{"compound": "Cs3CdBr5", "space_group": "I4/mcm", "system": "electrons", "method": "HSE06+SOC", "Seebeck coefficient at 600 K and a carrier concentration of 1e+18 cm⁻³ [uV/K]": -482, "Seebeck coefficient at 600 K and a carrier concentration of 1e+19 cm⁻³ [uV/K]": -288, "Seebeck coefficient at 600 K and a carrier concentration of 1e+20 cm⁻³ [uV/K]": -117}
{"compound": "LaAgSb₂", "space_group": "P4/nmm", "system": "hole carriers", "method": "r2SCAN+SOC", "remark": "The undoped crystal's own electrons and holes change the coefficient by 10 μV/K or more up to 10²¹ per cm³ at 300 K, up to 10²¹ at 600 K and up to 10²¹ at 900 K, and the second set's often at heavier doping and lower temperature too. Those values, of which some even have their sign reversed, hang on the overlap, and on giving electrons and holes the same relaxation time. r2SCAN can close a real gap", "Seebeck coefficient at 600 K and a carrier concentration of 1e+21 cm⁻³ [uV/K]": -38}
{"compound": "RuMo₂Se₄", "space_group": "P-1", "system": "free carriers (electrons)", "method": "HSE06+SOC", "Seebeck coefficient at 600 K and a carrier concentration of 1e+18 cm⁻³ [uV/K]": -610, "Seebeck coefficient at 600 K and a carrier concentration of 1e+19 cm⁻³ [uV/K]": -414, "Seebeck coefficient at 600 K and a carrier concentration of 1e+20 cm⁻³ [uV/K]": -231, "Seebeck coefficient at 600 K and a carrier concentration of 1e+21 cm⁻³ [uV/K]": -91}
{"compound": "PdTeI₂", "space_group": "P-1", "system": "free carriers (electrons)", "method": "r2SCAN+SOC", "remark": "The undoped crystal's own electrons and holes change the coefficient by 10 μV/K or more up to 10¹⁸ per cm³ at 300 K, up to 10¹⁹ at 600 K and up to 10²⁰ at 900 K, and the second set's often at heavier doping and lower temperature too. Those values hang on the gap, and on giving electrons and holes the same relaxation time. r2SCAN usually makes a gap too narrow. HSE06 gives these bands a gap of 0.49 eV", "Seebeck coefficient at 600 K and a carrier concentration of 1e+18 cm⁻³ [uV/K]": -98, "Seebeck coefficient at 600 K and a carrier concentration of 1e+19 cm⁻³ [uV/K]": -180, "Seebeck coefficient at 600 K and a carrier concentration of 1e+20 cm⁻³ [uV/K]": -181, "Seebeck coefficient at 600 K and a carrier concentration of 1e+21 cm⁻³ [uV/K]": -84}
{"compound": "SrNiO3", "space_group": "P63mc", "system": "electrons", "method": "HSE06+SOC", "Seebeck coefficient at 600 K and a carrier concentration of 1e+18 cm⁻³ [uV/K]": -790, "Seebeck coefficient at 600 K and a carrier concentration of 1e+19 cm⁻³ [uV/K]": -592, "Seebeck coefficient at 600 K and a carrier concentration of 1e+20 cm⁻³ [uV/K]": -394, "Seebeck coefficient at 600 K and a carrier concentration of 1e+21 cm⁻³ [uV/K]": -202}
{"compound": "InAlSeS₂", "space_group": "Cmc2₁", "system": "hole carriers", "method": "r2SCAN+SOC", "Seebeck coefficient at 600 K and a carrier concentration of 1e+18 cm⁻³ [uV/K]": 722, "Seebeck coefficient at 600 K and a carrier concentration of 1e+19 cm⁻³ [uV/K]": 524, "Seebeck coefficient at 600 K and a carrier concentration of 1e+20 cm⁻³ [uV/K]": 328, "Seebeck coefficient at 600 K and a carrier concentration of 1e+21 cm⁻³ [uV/K]": 150}
{"compound": "Cu₂HgSnTe₃Se", "space_group": "Cm", "system": "free carriers (electrons)", "method": "r2SCAN+SOC", "remark": "The undoped crystal's own electrons and holes change the coefficient by 10 μV/K or more up to 10¹⁹ per cm³ at 300 K, up to 10²⁰ at 600 K and up to 10²⁰ at 900 K, and the second set's often at heavier doping and lower temperature too. Those values, of which some even have their sign reversed, hang on the overlap, and on giving electrons and holes the same relaxation time. r2SCAN can close a real gap. HSE06 gives these bands a gap of 0.15 eV", "Seebeck coefficient at 600 K and a carrier concentration of 1e+18 cm⁻³ [uV/K]": -9, "Seebeck coefficient at 600 K and a carrier concentration of 1e+19 cm⁻³ [uV/K]": -16, "Seebeck coefficient at 600 K and a carrier concentration of 1e+20 cm⁻³ [uV/K]": -67, "Seebeck coefficient at 600 K and a carrier concentration of 1e+21 cm⁻³ [uV/K]": -33}
{"compound": "Ca₄Bi₆O₁₃", "space_group": "Amm2", "system": "free carriers (electrons)", "method": "r2SCAN+SOC", "Seebeck coefficient at 600 K and a carrier concentration of 1e+18 cm⁻³ [uV/K]": -604, "Seebeck coefficient at 600 K and a carrier concentration of 1e+19 cm⁻³ [uV/K]": -405, "Seebeck coefficient at 600 K and a carrier concentration of 1e+20 cm⁻³ [uV/K]": -208, "Seebeck coefficient at 600 K and a carrier concentration of 1e+21 cm⁻³ [uV/K]": -40}
{"compound": "MgS", "space_group": "R3m", "system": "hole carriers", "method": "r2SCAN+SOC", "Seebeck coefficient at 600 K and a carrier concentration of 1e+18 cm⁻³ [uV/K]": 758, "Seebeck coefficient at 600 K and a carrier concentration of 1e+19 cm⁻³ [uV/K]": 560, "Seebeck coefficient at 600 K and a carrier concentration of 1e+20 cm⁻³ [uV/K]": 365}
{"compound": "CdInSbTe", "space_group": "R3m", "system": "electrons", "method": "HSE06+SOC", "Seebeck coefficient at 600 K and a carrier concentration of 1e+18 cm⁻³ [uV/K]": -215, "Seebeck coefficient at 600 K and a carrier concentration of 1e+19 cm⁻³ [uV/K]": -82}
{"compound": "beta-As₂Te₃", "system": "free carriers (electrons)", "method": "r2SCAN+SOC", "remark": "The undoped crystal's own electrons and holes change the coefficient by 10 μV/K or more up to 10¹⁸ per cm³ at 300 K, up to 10¹⁹ at 600 K and up to 10²⁰ at 900 K, and the second set's often at heavier doping and lower temperature too. Those values hang on the gap, and on giving electrons and holes the same relaxation time. r2SCAN usually makes a gap too narrow. HSE06 gives these bands a gap of 0.38 eV", "Seebeck coefficient at 600 K and a carrier concentration of 1e+18 cm⁻³ [uV/K]": -91, "Seebeck coefficient at 600 K and a carrier concentration of 1e+19 cm⁻³ [uV/K]": -236, "Seebeck coefficient at 600 K and a carrier concentration of 1e+20 cm⁻³ [uV/K]": -178, "Seebeck coefficient at 600 K and a carrier concentration of 1e+21 cm⁻³ [uV/K]": -91}
{"compound": "CsYbBr₃", "space_group": "Pm-3m", "system": "hole carriers", "method": "HSE06+SOC", "remark": "The holes are so heavy that they may hop rather than move in bands, which the calculation assumes", "Seebeck coefficient at 600 K and a carrier concentration of 1e+18 cm⁻³ [uV/K]": 882, "Seebeck coefficient at 600 K and a carrier concentration of 1e+19 cm⁻³ [uV/K]": 684, "Seebeck coefficient at 600 K and a carrier concentration of 1e+20 cm⁻³ [uV/K]": 485, "Seebeck coefficient at 600 K and a carrier concentration of 1e+21 cm⁻³ [uV/K]": 286}
{"compound": "BaAg2GeSe3S", "space_group": "P1", "system": "electrons", "method": "HSE06+SOC", "Seebeck coefficient at 600 K and a carrier concentration of 1e+18 cm⁻³ [uV/K]": -509, "Seebeck coefficient at 600 K and a carrier concentration of 1e+19 cm⁻³ [uV/K]": -313, "Seebeck coefficient at 600 K and a carrier concentration of 1e+20 cm⁻³ [uV/K]": -137, "Seebeck coefficient at 600 K and a carrier concentration of 1e+21 cm⁻³ [uV/K]": -58}
{"compound": "In₄SnS₈", "space_group": "R3m", "system": "hole carriers", "method": "r2SCAN+SOC", "remark": "The undoped crystal's own electrons and holes change the coefficient by 10 μV/K or more up to 10¹⁸ per cm³ at 600 K and up to 10¹⁹ at 900 K, and the second set's often at heavier doping and lower temperature too. Those values, of which some even have their sign reversed, hang on the gap, and on giving electrons and holes the same relaxation time. r2SCAN usually makes a gap too narrow. HSE06 gives these bands a gap of 1.26 eV", "Seebeck coefficient at 600 K and a carrier concentration of 1e+18 cm⁻³ [uV/K]": 704, "Seebeck coefficient at 600 K and a carrier concentration of 1e+19 cm⁻³ [uV/K]": 597, "Seebeck coefficient at 600 K and a carrier concentration of 1e+20 cm⁻³ [uV/K]": 400, "Seebeck coefficient at 600 K and a carrier concentration of 1e+21 cm⁻³ [uV/K]": 203}
{"compound": "Bi₂ZnTiO₆", "space_group": "Cm", "system": "free carriers (electrons)", "method": "r2SCAN+SOC", "Seebeck coefficient at 600 K and a carrier concentration of 1e+18 cm⁻³ [uV/K]": -497, "Seebeck coefficient at 600 K and a carrier concentration of 1e+19 cm⁻³ [uV/K]": -301, "Seebeck coefficient at 600 K and a carrier concentration of 1e+20 cm⁻³ [uV/K]": -124, "Seebeck coefficient at 600 K and a carrier concentration of 1e+21 cm⁻³ [uV/K]": -81}
{"compound": "GeF₂", "space_group": "P2₁2₁2₁", "system": "free carriers (electrons)", "method": "r2SCAN+SOC", "Seebeck coefficient at 600 K and a carrier concentration of 1e+18 cm⁻³ [uV/K]": -661, "Seebeck coefficient at 600 K and a carrier concentration of 1e+19 cm⁻³ [uV/K]": -463, "Seebeck coefficient at 600 K and a carrier concentration of 1e+20 cm⁻³ [uV/K]": -272, "Seebeck coefficient at 600 K and a carrier concentration of 1e+21 cm⁻³ [uV/K]": -126}
{"compound": "La3WO6(BO3)", "space_group": "P63", "system": "holes", "method": "HSE06+SOC", "remark": "The holes are so heavy that they may hop rather than move in bands, which the calculation assumes", "Seebeck coefficient at 600 K and a carrier concentration of 1e+18 cm⁻³ [uV/K]": 838, "Seebeck coefficient at 600 K and a carrier concentration of 1e+19 cm⁻³ [uV/K]": 640, "Seebeck coefficient at 600 K and a carrier concentration of 1e+20 cm⁻³ [uV/K]": 441, "Seebeck coefficient at 600 K and a carrier concentration of 1e+21 cm⁻³ [uV/K]": 241}
{"compound": "Ca₂ZrTiSi₂O₁₀", "space_group": "P-1", "system": "hole carriers", "method": "r2SCAN+SOC", "Seebeck coefficient at 600 K and a carrier concentration of 1e+18 cm⁻³ [uV/K]": 798, "Seebeck coefficient at 600 K and a carrier concentration of 1e+19 cm⁻³ [uV/K]": 600, "Seebeck coefficient at 600 K and a carrier concentration of 1e+20 cm⁻³ [uV/K]": 403, "Seebeck coefficient at 600 K and a carrier concentration of 1e+21 cm⁻³ [uV/K]": 213}
{"compound": "BiInS₃", "space_group": "Pnma", "system": "hole carriers", "method": "HSE06+SOC", "Seebeck coefficient at 600 K and a carrier concentration of 1e+18 cm⁻³ [uV/K]": 748, "Seebeck coefficient at 600 K and a carrier concentration of 1e+19 cm⁻³ [uV/K]": 550, "Seebeck coefficient at 600 K and a carrier concentration of 1e+20 cm⁻³ [uV/K]": 354, "Seebeck coefficient at 600 K and a carrier concentration of 1e+21 cm⁻³ [uV/K]": 175}
{"compound": "SrTiSiO5", "space_group": "C2/c", "system": "holes", "method": "r2SCAN+SOC", "Seebeck coefficient at 600 K and a carrier concentration of 1e+18 cm⁻³ [uV/K]": 800, "Seebeck coefficient at 600 K and a carrier concentration of 1e+19 cm⁻³ [uV/K]": 602, "Seebeck coefficient at 600 K and a carrier concentration of 1e+20 cm⁻³ [uV/K]": 404, "Seebeck coefficient at 600 K and a carrier concentration of 1e+21 cm⁻³ [uV/K]": 215}
{"compound": "Ba₂PO₃N", "space_group": "Pnma", "system": "hole carriers", "method": "r2SCAN+SOC", "Seebeck coefficient at 600 K and a carrier concentration of 1e+18 cm⁻³ [uV/K]": 727, "Seebeck coefficient at 600 K and a carrier concentration of 1e+19 cm⁻³ [uV/K]": 529, "Seebeck coefficient at 600 K and a carrier concentration of 1e+20 cm⁻³ [uV/K]": 332, "Seebeck coefficient at 600 K and a carrier concentration of 1e+21 cm⁻³ [uV/K]": 145}
{"compound": "ordered Ba₀.₂Sr₀.₈O", "space_group": "C2/m", "system": "free carriers (electrons)", "method": "r2SCAN+SOC", "Seebeck coefficient at 600 K and a carrier concentration of 1e+18 cm⁻³ [uV/K]": -605, "Seebeck coefficient at 600 K and a carrier concentration of 1e+19 cm⁻³ [uV/K]": -408, "Seebeck coefficient at 600 K and a carrier concentration of 1e+20 cm⁻³ [uV/K]": -219, "Seebeck coefficient at 600 K and a carrier concentration of 1e+21 cm⁻³ [uV/K]": -73}
{"compound": "MgPtAu₂O₄", "space_group": "P2/m", "system": "free carriers (electrons)", "method": "r2SCAN+SOC", "remark": "The undoped crystal's own electrons and holes change the coefficient by 10 μV/K or more up to 10¹⁹ per cm³ at 300 K, up to 10²⁰ at 600 K and up to 10²⁰ at 900 K, and the second set's often at heavier doping and lower temperature too. Those values, of which some even have their sign reversed, hang on the gap, and on giving electrons and holes the same relaxation time. r2SCAN usually makes a gap too narrow. HSE06 gives these bands a gap of 0.75 eV", "Seebeck coefficient at 600 K and a carrier concentration of 1e+18 cm⁻³ [uV/K]": 27, "Seebeck coefficient at 600 K and a carrier concentration of 1e+19 cm⁻³ [uV/K]": -22, "Seebeck coefficient at 600 K and a carrier concentration of 1e+20 cm⁻³ [uV/K]": -204, "Seebeck coefficient at 600 K and a carrier concentration of 1e+21 cm⁻³ [uV/K]": -101}
{"compound": "SiAs₄Te₇", "space_group": "P-3m1", "system": "free carriers (electrons)", "method": "HSE06+SOC", "Seebeck coefficient at 600 K and a carrier concentration of 1e+20 cm⁻³ [uV/K]": -189}